Simulation summary

r2SCAN gives HfZrP2 (P-3m1) a principal component of the electric field gradient at the hafnium site of -8.43 ×10²¹ V/m², a Hf-site field-gradient asymmetry parameter of 0.00, an abs(C_Q) for Hf of 687 MHz, a highest nuclear quadrupole resonance frequency of hafnium of 147 MHz, a principal component of the electric field gradient at the zirconium site of -3.07 ×10²¹ V/m² and a Zr-site field-gradient asymmetry parameter of 0.00.

r2SCAN predicts that hexagonal Zr3Ni2RhAl3 (P-62m) has a mean imaginary dielectric constant ε₂ due to interband transitions at wavelengths of 800 to 2500 nm of 28.

r²SCAN+rVV10 gives orthorhombic Ca2LaIr (Cmcm) a free-carrier plasma energy without interband screening of 1.90 eV, a smallest principal value of unscreened ħω_p of 1.78 eV, a lowest plasmon frequency of 11.01 eV, a −ε_1/ε_2 at 633 nm of 0.13, a solar absorptance of an opaque sample of 46 % and a VLT (10 nm film) of 37 %.

PBEsol gives orthorhombic Ti6CdCu2 (Fmmm) a density of states within about 0.4 eV of the Fermi energy of 0.958 states/eV per atom, a Hill shear modulus of 43.37 GPa, an isotropic Young's modulus in the Voigt–Reuss–Hill (VRH) scheme of 116.5 GPa, a max. Γ phonon freq. (computed cell) of 299.0 cm⁻¹, a Voigt-Reuss-Hill Poisson ratio ν_VRH of 0.343 and a v_L (polycrystal) of 5.435 km s⁻¹.

HSE06 gives Pt3HfO8 (P2/m) a formation energy of -1.23 eV atom⁻¹.

PBEsol gives tetragonal Fe3Ni (P4/mmm) an atomic volume of 11.1 A^3/atom.

r2SCAN predicts that tetragonal Sr2Au3ZnAl4 (P-4m2) has a real part of the dielectric function at 633 nm of -10 and an ε″(633 nm) of 16.

PBEsol gives orthorhombic Ti5Mo (Amm2) a formation energy of 0.01 eV atom⁻¹.